Simulation summary

DFT (r2SCAN) run on Y2AlSi (No. 38) finished: mean Bader basin volume (Y) = 17.9 Å³, mean Bader basin volume (Al) = 24.3 Å³, mean Bader basin volume (Si) = 33.7 Å³
r2SCAN+rVV10 run on HgNiPaSe3 (P-1) finished: nearest neighbours (Ni–Se) = 2.38 Å, nearest neighbours (Pa–Se) = 2.71 Å, nearest neighbours (Hg–Se) = 3.42 Å
r2SCAN+rVV10 run on Cr(110) bonded to Mg-terminated MgB2(0001) finished: spacing = 2.48 Å
DFT (r2SCAN) run on Bi2O2(SeO4) (No. 68) finished: energy above hull = 9 meV/atom, cohesive energy = 3.77 eV/atom, density = 7.86 g/cm³, formation energy with spin-orbit coupling = -0.975 eV/atom
DFT (r2SCAN) run on Sc4ZrN5 (No. 71) finished: mean Bader basin volume (Sc) = 8.8 Å³, mean Bader basin volume (Zr) = 10.9 Å³, mean Bader basin volume (N) = 13.8 Å³
DFT (PBEsol) run on TaPtGe (No. 11) finished: elastic Debye temperature = 297.8 K
r2SCAN+rVV10 run on TlSn2Br5 (I4/mcm) finished: highest phonon frequency = 186 cm-1, highest longitudinal phonon frequency at gamma = 184 cm-1, mean phonon frequency = 79 cm-1, Debye temperature of the mean phonon frequency = 151 K, widest phonon gap = 0 cm-1, zero point energy = 14.7 meV/atom
r2SCAN+U shifted to the HSE06 gap run on Mn5Si2O10 (No. 14) finished: refractive index at 589 nm (at 53° from a) = 1.97, refractive index at 589 nm (along b) = 2.01, refractive index at 589 nm (at 36° from c) = 2.05
DFT (r2SCAN) run on Hf2IrAl8 (No. 123) finished: shear modulus = 74.7 GPa, Young's modulus = 186 GPa, Poisson ratio = 0.25, density = 6.87 g/cm³, hydrostatic bulk modulus = 123 GPa, universal anisotropy index = 0.06
DFT (r2SCAN) run on Cu3ZnGe (No. 2) finished: electrons per atom (filled shells, Ge 4p) = 3.4, band centre from the Fermi level (filled shells, Ge 4p) = -3.97 eV
r2SCAN+rVV10 run on wurtzite-derived Zn2PN3(100)/rhombohedral InGaZnO4(11-20) stack finished: work of separation = 1.16 J/m², shortest distance across = 2.01 Å, interface dipole = -0.17 eV
DFT (r2SCAN) run on RbEr2Cu3S5 (No. 63) finished: field gradient Vzz (Rb) = 4.32 ×10²¹ V/m², field gradient's asymmetry (Rb) = 0.51, quadrupole coupling size (Rb) = 13.9 MHz, highest NQR line (Rb) = 7.27 MHz
hybrid DFT (HSE06) run on Ba3In2As4 (No. 15) finished: calculated least direct gap = 1.39 eV, calculated band gap with spin-orbit coupling = 1.35 eV
DFT (PBEsol) run on NbNi (No. 11), at the lattice parameters of MoNi finished: phonon-limited resistivity at 300 K = 21 μΩ cm; vs measured: unstrained NbNi (amorphous): resistivity = 195 μΩ cm (metallic glass)
DFT (r2SCAN) run on CaTiAs2 (No. 166) finished: interband ε2 (3 eV) = 11, interband ε2 (5 eV) = 8.4
hybrid DFT (HSE06) run on Ca16N8TeF7 (No. 2) finished: calculated band gap = 1.0 eV
DFT (PBEsol) run on YTi2N3 (No. 139) finished: lowest optical phonon at the zone centre (negative if imaginary) = 192.9 cm⁻¹
r2SCAN+SOC run on chalcopyrite InAlAs2, mobile electrons finished: Seebeck coefficient at 900 K (doping 1e+18 per cm³) = -359 μV/K, Seebeck coefficient at 900 K (doping 1e+19 per cm³) = -193 μV/K, Seebeck coefficient at 900 K (doping 1e+20 per cm³) = -160 μV/K
r2SCAN+rVV10 with dielectric-dependent hybrid r2SCAN band edges run on tetragonal CuGaSe2(103)/tetragonal AgAlS2(103) heterojunction (remark: not checked against measurements) finished: valence offset (film less substrate) = 1.57 eV, conduction offset (film less substrate) = -0.92 eV
DFT (r2SCAN) run on PbTi2O6 (No. 12) finished: hole mass in the heaviest direction = 3.83 mₑ, holes' distance to the next band at their edge = 0.29 eV, holes' least distance to the next band, among the states near their edge = 0.07 eV, distance from the holes' edge to the other spin's = 0.00 eV
DFT (r2SCAN) run on Ni3Cu (No. 187) finished: field gradient Vzz (Cu) = -0.66 ×10²¹ V/m², field gradient's asymmetry (Cu) = 0.00, quadrupole coupling size (Cu) = 3.52 MHz, highest NQR line (Cu) = 1.76 MHz
DFT (PBEsol) run on Ca2CuPt3 (No. 166) finished: volume = 18 Å³/atom
DFT (r2SCAN) run on LaMgBiO (P4/nmm), temperature: 300 finished: lattice thermal conductivity along c at 300 K by the Boltzmann equation in r2SCAN = 2.48 W/(m K)
r2SCAN+rVV10 run on Ba4Pd (I4/mmm) finished: unscreened plasma energy of free electrons = 2.02 eV, least unscreened plasma energy over polarisations = 1.82 eV, lowest plasmon = 4.84 eV, width of clear window above plasmon = 0.00 eV, plasmonic quality −ε1/ε2 at 633 nm = 0.59, sunlight absorbed by an opaque piece = 46 %
r2SCAN+U run on corundum-type Co4Nb2O9 finished: mean Bader basin volume (Co) = 9.3 Å³, mean Bader basin volume (Nb) = 9.2 Å³, mean Bader basin volume (O) = 12.1 Å³
DFT (r2SCAN) run on Cu2As (P4/nmm), (100) surface, ending in Cu2As over Cu2As finished: outer atoms move out from slab middle (As) = 0.17 Å
DFT (r2SCAN) run on BiGa2OF7 (No. 44) finished: r2SCAN gap without the coupling = 5.09 eV
DFT (r2SCAN) run on Ag14AlSn (Amm2) finished: volume = 18 Å³/atom
WC run on Ba4Ge2O (No. 11), lead on the germanium site (site 1 of 2), on 1 of 8 sublattice sites finished: density of states within about 0.4 eV of the Fermi level = 0.344 states/eV per atom
DFT (r2SCAN) run on Ag2AuIn (No. 216) finished: mean Bader charge (Ag) = 0.00 e, mean Bader charge (Au) = -0.65 e, mean Bader charge (In) = 0.64 e
r2SCAN+U run on Zr3VF15 (R-3c) finished: gap slope with pressure = -3.3 meV/GPa, calculated gap slope with log volume = 0.35 eV, calculated least direct gap slope with log volume = 0.43 eV, log moment slope with log volume = 0.02, hydrostatic bulk modulus = 106 GPa
DFT (r2SCAN) run on Mo3Si4 (No. 139) finished: formation energy = -0.4 eV/atom